DFT results

Ca5Al2Sb6 [Pbam] by r2SCAN with spin–orbit coupling (remark: The undoped crystal's own electrons and holes change the coefficient by 10 μV/K or more up to 10¹⁹ per cm³ at 600 K and up to 10²⁰ at 900 K, and the second set's often at heavier doping and lower temperature too. Those values hang on the gap, and on giving electrons and holes the same relaxation time. r2SCAN usually makes a gap too narrow. HSE06 gives these bands a gap of 0.55 eV) => intrinsic Seebeck coefficient along the c axis at 300 K 170 μV K⁻¹, intrinsic Seebeck coefficient along the c axis at 600 K 141 μV K⁻¹, intrinsic Seebeck coefficient along the c axis at 900 K 138 μV K⁻¹
Hg2Cd3SeS4 [I-4m2] by r2SCAN with spin–orbit coupling (remark: The undoped crystal's own electrons and holes change the coefficient by 10 μV/K or more up to 10¹⁸ per cm³ at 600 K and up to 10¹⁹ at 900 K, and the second set's often at heavier doping and lower temperature too. Those values, of which some even have their sign reversed, hang on the gap, and on giving electrons and holes the same relaxation time. r2SCAN usually makes a gap too narrow) => intrinsic Seebeck coefficient along the a axis at 300 K -634 μV K⁻¹, intrinsic Seebeck coefficient along the a axis at 600 K -290 μV K⁻¹, intrinsic Seebeck coefficient along the a axis at 900 K -181 μV K⁻¹, intrinsic Seebeck coefficient along the c axis at 300 K -812 μV K⁻¹, intrinsic Seebeck coefficient along the c axis at 600 K -419 μV K⁻¹, intrinsic Seebeck coefficient along the c axis at 900 K -292 μV K⁻¹